Reported measurements

In the laboratory, Zr (hcp) shows a Sommerfeld coefficient of 2.97 mJ/(mol K²).